Simulation summary

* RbMnOsO6 [P312]: r²SCAN shifted to the HSE06 gap calculated blueshift of the absorption onset from the bandgap 0.03 eV, threshold energy for direct absorption of 10 per micrometer 2.88 eV, α_direct at λ = 589 nm 1.6 per μm, ideal PCE at 0.5 μm absorber thickness (direct transitions only) 22.1 %
* Nb2Sm5O12 [C2/m]: r²SCAN shifted to the HSE06 gap (remark: 4f levels left out) calculated blueshift of the absorption onset from the bandgap 0.01 eV, threshold energy for direct absorption of 10 per micrometer 1.81 eV, α_direct at λ = 589 nm 0.50 per μm, ideal PCE at 0.5 μm absorber thickness (direct transitions only) 12.2 %
* AlMn3Li2O8 [C2/m]: r²SCAN+U shifted to the HSE06 gap calculated blueshift of the absorption onset from the bandgap 0.40 eV, threshold energy for direct absorption of 10 per micrometer 4.34 eV, α_direct at λ = 589 nm 0.00 per μm, ideal PCE at 0.5 μm absorber thickness (direct transitions only) 7.1 %
* NbCrScO6 [P-31c]: r²SCAN+U shifted to the HSE06 gap calculated blueshift of the absorption onset from the bandgap 0.06 eV, threshold energy for direct absorption of 10 per micrometer 2.53 eV, α_direct at λ = 589 nm 0.00 per μm, ideal PCE at 0.5 μm absorber thickness (direct transitions only) 17.3 %
* Bi2NdRb3Se6 [C2/m]: r²SCAN+rVV10 shifted to the HSE06 gap (remark: 4f levels left out) calculated blueshift of the absorption onset from the bandgap 0.38 eV, threshold energy for direct absorption of 10 per micrometer 3.00 eV, α_direct at λ = 589 nm 0.00 per μm, ideal PCE at 0.5 μm absorber thickness (direct transitions only) 5.1 %
* BiLi3I6 [C2]: r²SCAN shifted to the HSE06 gap + SOC calculated blueshift of the absorption onset from the bandgap 0.09 eV, threshold energy for direct absorption of 10 per micrometer 2.51 eV, α_direct at λ = 589 nm 0.00 per μm, ideal PCE at 0.5 μm absorber thickness (direct transitions only) 12.4 %
* RaCa4Te5 [C2/m]: r²SCAN shifted to the HSE06 gap + SOC calculated blueshift of the absorption onset from the bandgap 0.79 eV, threshold energy for direct absorption of 10 per micrometer 3.23 eV, α_direct at λ = 589 nm 0.00 per μm, ideal PCE at 0.5 μm absorber thickness (direct transitions only) 5.2 %
* BaAgP [I41md]: r²SCAN+rVV10 shifted to the HSE06 gap calculated blueshift of the absorption onset from the bandgap 0.16 eV, threshold energy for direct absorption of 10 per micrometer 1.85 eV, α_direct at λ = 589 nm 23 per μm, ideal PCE at 0.5 μm absorber thickness (direct transitions only) 23.8 %
* K4Ce3PuS8 [R-3m]: r²SCAN+rVV10 shifted to the HSE06 gap calculated blueshift of the absorption onset from the bandgap 0.05 eV, threshold energy for direct absorption of 10 per micrometer 4.40 eV, α_direct at λ = 589 nm 0.00 per μm, ideal PCE at 0.5 μm absorber thickness (direct transitions only) 7.2 %
* Rb3LiPtO4 [C2/c]: r²SCAN shifted to the HSE06 gap calculated blueshift of the absorption onset from the bandgap 0.01 eV, α_direct at λ = 589 nm 0.030 per μm, ideal PCE at 0.5 μm absorber thickness (direct transitions only) 23.7 %
* Au2CaGeSe4 [I222]: r²SCAN+rVV10 shifted to the HSE06 gap calculated blueshift of the absorption onset from the bandgap 0.91 eV, threshold energy for direct absorption of 10 per micrometer 2.83 eV, α_direct at λ = 589 nm 0.39 per μm, ideal PCE at 0.5 μm absorber thickness (direct transitions only) 12.7 %
* AgTlTe3 [C2/c]: r²SCAN+rVV10 shifted to the HSE06 gap calculated blueshift of the absorption onset from the bandgap 0.32 eV, threshold energy for direct absorption of 10 per micrometer 1.37 eV, α_direct at λ = 589 nm 54 per μm, ideal PCE at 0.5 μm absorber thickness (direct transitions only) 22.2 %
* Cs2TcICl5 [I4mm]: r²SCAN+rVV10 shifted to the HSE06 gap calculated blueshift of the absorption onset from the bandgap 0.12 eV, threshold energy for direct absorption of 10 per micrometer 2.82 eV, α_direct at λ = 589 nm 0.00 per μm, ideal PCE at 0.5 μm absorber thickness (direct transitions only) 7.8 %
* Al2NiSe4 [R-3m]: r²SCAN+rVV10 shifted to the HSE06 gap calculated blueshift of the absorption onset from the bandgap 0.11 eV, threshold energy for direct absorption of 10 per micrometer 2.37 eV, α_direct at λ = 589 nm 0.00 per μm, ideal PCE at 0.5 μm absorber thickness (direct transitions only) 17.7 %
* SnIn2Se4 [P-42m]: r²SCAN+rVV10 shifted to the HSE06 gap calculated blueshift of the absorption onset from the bandgap 0.69 eV, threshold energy for direct absorption of 10 per micrometer 1.86 eV, α_direct at λ = 589 nm 35 per μm, ideal PCE at 0.5 μm absorber thickness (direct transitions only) 13.8 %
* Mo2WSe2S4 [P3m1]: r²SCAN+rVV10 shifted to the HSE06 gap calculated blueshift of the absorption onset from the bandgap 0.90 eV, α_direct at λ = 589 nm 10 per μm, ideal PCE at 0.5 μm absorber thickness (direct transitions only) 11.5 %
* Pu3NpRb4S8 [R-3m]: r²SCAN+rVV10 shifted to the HSE06 gap calculated blueshift of the absorption onset from the bandgap 0.00 eV, threshold energy for direct absorption of 10 per micrometer 1.95 eV, α_direct at λ = 589 nm 15 per μm, ideal PCE at 0.5 μm absorber thickness (direct transitions only) 28.5 %
* C20H8S2 [P21/c]: r²SCAN+rVV10 shifted to the HSE06 gap calculated blueshift of the absorption onset from the bandgap 0.00 eV, threshold energy for direct absorption of 10 per micrometer 2.44 eV, α_direct at λ = 589 nm 0.00 per μm, ideal PCE at 0.5 μm absorber thickness (direct transitions only) 13.7 %
* LiO2 [Pbca]: r²SCAN shifted to the HSE06 gap calculated blueshift of the absorption onset from the bandgap 0.14 eV, threshold energy for direct absorption of 10 per micrometer 2.25 eV, ideal PCE at 0.5 μm absorber thickness (direct transitions only) 21.8 %
* TiCuKSe2S [P21/m]: r²SCAN shifted to the HSE06 gap calculated blueshift of the absorption onset from the bandgap 0.17 eV, threshold energy for direct absorption of 10 per micrometer 1.64 eV, α_direct at λ = 589 nm 29 per μm, ideal PCE at 0.5 μm absorber thickness (direct transitions only) 16.1 %
* ZnRa2N2 [I4/mmm]: r²SCAN shifted to the HSE06 gap calculated blueshift of the absorption onset from the bandgap 0.50 eV, threshold energy for direct absorption of 10 per micrometer 2.49 eV, α_direct at λ = 589 nm 6.1 per μm, ideal PCE at 0.5 μm absorber thickness (direct transitions only) 18.8 %
* Sn4SiTe6 [Cc]: r²SCAN+rVV10 shifted to the HSE06 gap calculated blueshift of the absorption onset from the bandgap 0.12 eV, threshold energy for direct absorption of 10 per micrometer 1.28 eV, α_direct at λ = 589 nm 36 per μm, ideal PCE at 0.5 μm absorber thickness (direct transitions only) 28.2 %
* Hf7Cu4S16 [R3m]: r²SCAN shifted to the HSE06 gap calculated blueshift of the absorption onset from the bandgap 0.12 eV, threshold energy for direct absorption of 10 per micrometer 2.32 eV, α_direct at λ = 589 nm 7.3 per μm, ideal PCE at 0.5 μm absorber thickness (direct transitions only) 28.1 %
* Os2AsP3 [Pm]: r²SCAN shifted to the HSE06 gap calculated blueshift of the absorption onset from the bandgap 0.43 eV, threshold energy for direct absorption of 10 per micrometer 2.18 eV, α_direct at λ = 589 nm 7.9 per μm, ideal PCE at 0.5 μm absorber thickness (direct transitions only) 19.6 %
* CePI [C2/m]: r²SCAN+rVV10 shifted to the HSE06 gap calculated blueshift of the absorption onset from the bandgap 0.44 eV, threshold energy for direct absorption of 10 per micrometer 2.13 eV, α_direct at λ = 589 nm 8.9 per μm, ideal PCE at 0.5 μm absorber thickness (direct transitions only) 17.8 %
* CaYCuSe3 [Cmcm]: r²SCAN shifted to the HSE06 gap calculated blueshift of the absorption onset from the bandgap 0.68 eV, threshold energy for direct absorption of 10 per micrometer 3.52 eV, α_direct at λ = 589 nm 0.00 per μm, ideal PCE at 0.5 μm absorber thickness (direct transitions only) 10.5 %
* La2PbBr2 [P-3m1]: r²SCAN shifted to the HSE06 gap + SOC calculated blueshift of the absorption onset from the bandgap 0.48 eV, threshold energy for direct absorption of 10 per micrometer 0.91 eV, α_direct at λ = 589 nm 25 per μm, ideal PCE at 0.5 μm absorber thickness (direct transitions only) 1.4 %
* NaTc2Br8 [P-1]: r²SCAN+rVV10 shifted to the HSE06 gap calculated blueshift of the absorption onset from the bandgap 0.01 eV, threshold energy for direct absorption of 10 per micrometer 1.20 eV, α_direct at λ = 589 nm 2.5 per μm, ideal PCE at 0.5 μm absorber thickness (direct transitions only) 29.4 %
* CoNi2SbO6 [P1]: r²SCAN+U shifted to the HSE06 gap calculated blueshift of the absorption onset from the bandgap 0.08 eV, threshold energy for direct absorption of 10 per micrometer 2.48 eV, α_direct at λ = 589 nm 0.00 per μm, ideal PCE at 0.5 μm absorber thickness (direct transitions only) 14.5 %
* Lu2ErN3 [P-3m1]: r²SCAN shifted to the HSE06 gap (remark: 4f levels left out) calculated blueshift of the absorption onset from the bandgap 0.66 eV, threshold energy for direct absorption of 10 per micrometer 1.63 eV, α_direct at λ = 589 nm 20 per μm, ideal PCE at 0.5 μm absorber thickness (direct transitions only) 14.6 %
* PaEr2Cs2S6 [C2/m]: r²SCAN+rVV10 shifted to the HSE06 gap (remark: 4f levels left out) calculated blueshift of the absorption onset from the bandgap 0.03 eV, threshold energy for direct absorption of 10 per micrometer 4.70 eV, α_direct at λ = 589 nm 3.7 per μm, ideal PCE at 0.5 μm absorber thickness (direct transitions only) 18.5 %
* AgLiCs2Se2 [Ibam]: r²SCAN+rVV10 shifted to the HSE06 gap calculated blueshift of the absorption onset from the bandgap 0.17 eV, threshold energy for direct absorption of 10 per micrometer 3.58 eV, α_direct at λ = 589 nm 0.00 per μm, ideal PCE at 0.5 μm absorber thickness (direct transitions only) 9.5 %